Q: What does HSE06 give for Sr<sub>4</sub>Ca<sub>4</sub>CuCo<sub>7</sub>O<sub>24</sub> [Cm, no. 8]?
A: The computed energy gap for one spin direction is 0.98 eV.

Q: What does r²SCAN+D3(BJ) give for Hf<sub>2</sub>Cl<sub>4</sub>IBr<sub>3</sub> [P1, no. 1]?
A: The E<sub>form</sub> is -1.9 eV per atom.

Task: estimate the r2SCAN result for PtInF<sub>6</sub> [P-1, no. 2].
Answer: Pugh's ratio B/G 1.72, longitudinal sound velocity 3.05 km/s, shear-wave speed c<sub>s</sub> 1.74 km/s, average sound speed v<sub>avg</sub> 1.94 km/s, Θ<sub>D</sub> 240 K and amorphous limit of the lattice thermal conductivity 0.63 W m-1 K-1

Task: estimate the r²SCAN+rVV10 result for C<sub>15</sub>H<sub>9</sub>BrCl<sub>2</sub>O [P2<sub>1</sub>, no. 4].
Answer: convex hull distance ΔE<sub>hull</sub> 240 meV per atom, cohesive energy (E<sub>coh</sub>) 5.17 eV per atom and calculated density 1.79 g/cm^3

Task: estimate the r²SCAN with HSE06 band edges result for a bismuth self-interstitial (Bi<sub>i</sub>) in tetragonal scheelite bismuth vanadate [I4<sub>1</sub>/a, no. 88].
Answer: 0–0 transition energy for hole capture starting from charge state +2 2.56 eV, lattice relaxation energy for hole capture by the +2 charge state 0.81 eV, mean phonon energy E<sub>ph</sub> for capture of a hole by the +2 charge state 74 meV, Huang–Rhys factor S (lower bound, hole capture, q = +2) 10.9, classical barrier for nonradiative hole capture in charge state +2 0.95 eV and emission maximum assuming radiative hole capture by a center of charge +2 1.76 eV

Q: What does PET-OMat-S (machine-learned potential) give for a gallium dopant on an aluminum site (GaAl) (next to 12 Sc) in Sc<sub>5</sub>Al<sub>3</sub> [C2/m, no. 12] (1 in every 12 substituted)?
A: The substitutional energy is -0.2 eV.

Task: estimate the HISS result for a ZrCuSn(11-20) slab [P6<sub>3</sub>mc, no. 186] (thickness t = 6.6 Å).
Answer: computed band gap E<sub>g</sub> 0.0 eV

Task: estimate the r²SCAN+rVV10 result for Cs<sub>2</sub>HgTeBr<sub>6</sub> [Fm-3m, no. 225].
Answer: d<sub>NN</sub>(Te–Br) 2.78 Å, d<sub>NN</sub>(Hg–Br) 2.92 Å and d<sub>NN</sub>(Cs–Br) 4.03 Å

Q: What does PBEsol give for Zn<sub>4</sub>SeS<sub>3</sub>Cl<sub>4</sub> [P1, no. 1]?
A: The computed direct band gap is 2.155 eV.

Task: estimate the r2SCAN result for a crystalline Nb<sub>3</sub>TiC<sub>4</sub>/a-HfO<sub>2</sub> gate stack (remark: a learned potential made the glass).
Answer: metal work function after separation from the dielectric 3.550 eV and unrelaxed W<sub>ad</sub> 1.654 J/m^2

Q: What does r2SCAN give for FrPtTl [C2/m, no. 12]?
A: The Pt 5d PDOS per atom integrated over occupied states is 9.2, the occupied Pt 5d band center relative to the Fermi level is -2.39 eV, the Tl 6s PDOS per atom integrated over occupied states is 1.6, the occupied Tl 6s band center relative to the Fermi level is -6.22 eV, the Tl 6p PDOS per atom integrated over occupied states is 1.7 and the occupied Tl 6p band center relative to the Fermi level is -2.74 eV.

Task: estimate the r2SCAN result for K<sub>7</sub>CaGd<sub>2</sub>B<sub>15</sub>O<sub>30</sub> [R32, no. 155].
Answer: n-type DOS effective mass 0.65 mₑ, effective density of states for electrons at room temperature 1.3e+19 cm⁻³, energy separation to the next conduction band of the same spin 0.40 eV, energy of the opposite-spin conduction band minimum above the CBM 0.00 eV, valence-band hole effective mass 4.0 mₑ and m*<sub>DOS</sub>,h 6.6 mₑ

Task: estimate the r²SCAN+rVV10 result for MgAl2GeN4 [Pmn21].
Answer: atomic volume 11 Å³ per atom

Task: estimate the HSE06 result for RbScS<sub>2</sub> [R-3m, no. 166].
Answer: high-frequency dielectric constant ε<sub>∞</sub> 4.81, refractive index 2.19, optical birefringence 0.250, sub-bandgap reflectance 0.140 and electronic polarisability 13.0 Å³ per formula unit

Q: What does PBEsol give for a neutral selenium monovacancy (VSe) in BaYAgS<sub>2</sub>Se [Cmcm, no. 63] (36-atom supercell, referenced to the pure elements)?
A: The defect formation enthalpy ΔH<sub>f</sub> is 2.4 eV.

Q: What does a learned potential give for AlLaSiYO<sub>x</sub> glass (Al:La:Si:Y = 68:15:9:8)?
A: The mass density (ρ) is 3.710 g/cm^3, the atomic number density is 77.290 atoms/nm³ and the average cation coordination number is 4.902.

Q: What does r2SCAN give for BaLaAlSiO<sub>6</sub> [F-43m, no. 216]?
A: The first-step mass uptake from ice is 7.0 %.

Task: estimate the r²SCAN+rVV10 result for Li<sub>2</sub>ZrI<sub>6</sub> [P-31c, no. 163] (NSP calculation).
Answer: calculated density 4.75 g/cm^3 and cohesive energy (E<sub>coh</sub>) 3.18 eV per atom

Q: What does r2SCAN give for Mn<sub>4</sub>AuAlC<sub>2</sub> [P-6m2, no. 187]?
A: The real part of the dielectric function at 633 nm is -0.48 and the imaginary permittivity ε″ at 633 nm is 25.

Task: estimate the r2SCAN result for Al migration by the interstitial mechanism in CaF2 (fluorite-type, charge +1) (remark: this method missed its lab check).
Answer: E<sub>mig</sub> for diffusion in three dimensions 1.12 eV

Task: estimate the r²SCAN+U and HSE06 result for SrNiP<sub>2</sub>O<sub>7</sub> [P2<sub>1</sub>/c, no. 14].
Answer: maximum polar LO phonon wavenumber 1206 cm-1

Q: What does derived from G0W0@HSE06 give for Li<sub>2</sub>B<sub>2</sub>Se<sub>5</sub> [C2/c, no. 15]?
A: The G0W0 correction to the HSE06 band gap is 0.63 eV.

Q: What does HSE06 give for a chlorine dopant on an oxygen site (ClO) in K2NiF4-type Sr<sub>2</sub>HfO<sub>4</sub> (Wyckoff position 4e at (0, 0, 0.16)) (remark: The perfect crystal gains by a distortion that a defect or a carrier set off in another calculation, so it is probably unstable at 0 K, and these numbers are for the undistorted form)?
A: The trap level E<sub>t</sub> − E<sub>v</sub> (1+/0) is 5.27 eV and the trap depth E<sub>c</sub> − E<sub>t</sub> (1+/0) is 0.00 eV.

Task: estimate the r2SCAN result for LiCa<sub>2</sub>PuS<sub>4</sub> [P2/m, no. 10].
Answer: n-type DOS effective mass 11 mₑ, effective density of states for electrons at room temperature 8.6e+20 cm⁻³, energy separation to the next conduction band of the same spin 0.24 eV, energy of the opposite-spin conduction band minimum above the CBM 0.51 eV, valence-band hole effective mass 1.9 mₑ and m*<sub>DOS</sub>,h 1.0 mₑ